compound  symmetry  functional  result
ordered Hf0.5Ti0.5O2  I-4m2  PET-OMat-S (machine-learned potential)  unit cell volume (12 atoms) 155.2 Å³
BaAl2Ge2  P-3m1  DFT-r2SCAN  unit cell volume 124.1 Å³; number of atoms in the cell 5
BiAg3Te4  P-1  r2SCAN+rVV10  unit cell volume (Z = 1) 218.7 Å³; volume per atom 27.34 Å³
Cu3Sc2AlO6  P63/mcm  r2SCAN+U  unit cell volume 283.0 Å³; number of formula units Z 2
CuAuSr2P2  P-6m2  MS0  unit cell volume 132.8 Å³; number of atoms in the cell 6; volume per atom 22.14 Å³
zinc blende cadmium(II) selenide  -  DFT-PBEsol  conventional cell volume 225.9 Å³; number of formula units Z 4
WTaGe2Si2  P4/mmm  DFT-PBE  volume of the conventional unit cell 90.24 Å³; number of formula units Z 1
SrMg3Ir2  P6/mmm  DFT-r2SCAN  conventional cell volume 374.0 Å³; number of formula units Z 3
GaIn2BaNaP4  P-42m  DFT-PBE  unit cell volume 257.6 Å³; number of formula units Z 1
NaLaOS  P4/nmm  BEEF-vdW  unit cell volume 163.1 Å³; number of formula units Z 2; volume per atom 20.38 Å³
In2AgAsTe2  I-4m2  DFT-HSE06  conventional cell volume (Z = 2) 385.7 Å³
InSb2S4F  C2/m  r2SCAN+rVV10  volume of the unit cell 728.0 Å³; number of atoms in the cell 32